formula & symmetry & functional & result \\
\hline
Nb$_{12}$BeAl$_4$BC$_6$ & P$\bar{6}$ & DFT (r2SCAN) & unit cell volume (24 atoms) 336.0 Å³ \\
Ca4O3 & P-3 & DFT (r2SCAN) & cell volume V (77 atoms) 1347 Å³ \\
ScGaO$_3$ & I4/mcm & DFT-PBEsol & cell volume V 206.6 Å³; number of atoms in the cell 20; volume per atom 10.33 Å³ \\
SiGe & P$\bar{3}$m1 & GFN1-xTB (tight binding) & unit cell volume 92.22 Å³; number of formula units Z 2 \\
Ra$_3$In$_2$(PO$_4$)$_4$ & P2$_1$/c & hybrid DFT (HSE06) & unit-cell volume (Z = 2) 741.5 Å³ \\
Li$_3$Hf$_2$ZrSe$_6$ & P$\bar{3}$1m & SCAN+rVV10 & unit cell volume (Z = 1) 234.1 Å³ \\
GaAlP$_2$ & P2/m & PET-OMAD-S (machine-learned potential) & volume of the unit cell 164.5 Å³; number of formula units Z 2 \\
PbSrZr$_2$O$_6$ & P4/mmm & SevenNet-l3i5 (machine-learned potential) & unit cell volume (10 atoms) 148.6 Å³ \\
Ag$_6$Cu$_2$Zn & Fmmm & hybrid DFT (HSE06) & cell volume (36 atoms) 579.8 Å³ \\
NiAs-type chromium monotelluride & - & DFT-PBE & cell volume V 93.17 Å³; number of atoms in the cell 4 \\
AgGaS2 & Pmn21 & SevenNet-0 (machine-learned potential) & unit cell volume (8 atoms) 181.2 Å³ \\
Ti$_4$SiC$_2$S & P$\bar{6}$m2 & r2SCAN+D3(BJ)-ATM & cell volume V (8 atoms) 100.5 Å³; volume per atom 12.56 Å³ \\